Calculations on CoPdTeO6 (P-31c) with r²SCAN+U yield an E above hull of 0.0 meV atom⁻¹, a ρ_calc of 6.45 g cm⁻³ and a formation enthalpy with spin-orbit coupling of -1.019 eV atom⁻¹. Calculations on Co3O2F4 (P-1) with r²SCAN+U yield an E above hull of 89 meV atom⁻¹ and a ρ_calc of 4.79 g cm⁻³. Calculations on UK3I2Cl6 (C2/m) with r²SCAN+U yield an E above hull of 88 meV atom⁻¹ and a ρ_calc of 3.04 g cm⁻³. Calculations on CoCu2SeO6 (P-1) with r²SCAN+U yield an E above hull of 140 meV atom⁻¹ and a ρ_calc of 5.84 g cm⁻³.